compound  symmetry  theory  remark  result  observed
Sr$_2$TeF$_2$  I4/mmm  DFT (r2SCAN)  -  E$_{hull}$ 16 meV atom⁻¹; cohesive energy of the solid 4.87 eV per atom; D$_{calc}$ 4.96 g/cm^3; heat of formation with spin-orbit effects included -3.341 eV per atom  -
NaAsS$_2$  P2$_1$/c  DFT (r2SCAN)  -  E$_{hull}$ 0.0 meV atom⁻¹; cohesive energy of the solid 3.18 eV per atom; D$_{calc}$ 2.84 g/cm^3  density 2.86 g/cm³ (monoclinic, directly measured density)
CaFeP2O7  P-1  r2SCAN+U  -  E$_{hull}$ 0.0 meV atom⁻¹; D$_{calc}$ 3.53 g/cm^3  -
SrCaV(PO$_4$)$_2$  P$\bar{1}$  r2SCAN+U  -  E$_{hull}$ 29 meV atom⁻¹; D$_{calc}$ 3.70 g/cm^3  -
SrLu$_2$O$_4$  Fd$\bar{3}$m  DFT (r2SCAN)  -  E$_{hull}$ 39 meV atom⁻¹; cohesive energy of the solid 6.71 eV per atom; D$_{calc}$ 7.51 g/cm^3  -
AgSc(CO3)2  C2/c  DFT (r2SCAN)  -  E$_{hull}$ 34 meV atom⁻¹; cohesive energy of the solid 5.78 eV per atom; D$_{calc}$ 4.10 g/cm^3  -
Cs4KLiGa2F12  R-3m  DFT (r2SCAN)  -  E$_{hull}$ 0.0 meV atom⁻¹; cohesive energy of the solid 4.16 eV per atom; D$_{calc}$ 4.47 g/cm^3  -
Ba4Pt3O9  P1  DFT (r2SCAN)  -  E$_{hull}$ 0.0 meV atom⁻¹; cohesive energy of the solid 5.10 eV per atom; D$_{calc}$ 8.33 g/cm^3; heat of formation with spin-orbit effects included -1.939 eV per atom  -
SrZnO$_2$  I$\bar{4}$2d  DFT (r2SCAN)  -  E$_{hull}$ 97 meV atom⁻¹; cohesive energy of the solid 4.46 eV per atom; D$_{calc}$ 5.40 g/cm^3  -
NaCeMoO$_4$  Imma  r2SCAN+U  -  E$_{hull}$ 121 meV atom⁻¹; D$_{calc}$ 5.12 g/cm^3  -
C$_{18}$H$_{15}$Cl$_3$PSb  P$\bar{1}$  r2SCAN+rVV10  -  E$_{hull}$ 150 meV atom⁻¹; cohesive energy of the solid 4.95 eV per atom; D$_{calc}$ 1.79 g/cm^3; heat of formation with spin-orbit effects included -0.102 eV per atom  -
Hg$_2$CrF$_8$  C2/m  r2SCAN+U+rVV10  -  E$_{hull}$ 33 meV atom⁻¹; D$_{calc}$ 6.59 g/cm^3; heat of formation with spin-orbit effects included -2.044 eV per atom  -
TlMgPuCl$_6$  P$\bar{3}$1c  r2SCAN+rVV10  -  E$_{hull}$ 63 meV atom⁻¹; cohesive energy of the solid 3.83 eV per atom; D$_{calc}$ 4.22 g/cm^3; heat of formation with spin-orbit effects included -2.052 eV per atom  -
K3Er2YS6  C2/m  r2SCAN+rVV10  4f levels left out  E$_{hull}$ 0.0 meV atom⁻¹; D$_{calc}$ 4.05 g/cm^3  -
Eu$_3$NbO$_6$  P2$_1$/c  DFT (r2SCAN)  -  E$_{hull}$ 0.0 meV atom⁻¹; cohesive energy of the solid 6.25 eV per atom; D$_{calc}$ 7.49 g/cm^3  -
Li$_4$PmTb$_3$Te$_8$  R$\bar{3}$m  r2SCAN+rVV10  4f levels left out  E$_{hull}$ 0.0 meV atom⁻¹; D$_{calc}$ 6.01 g/cm^3; heat of formation with spin-orbit effects included -1.515 eV per atom  -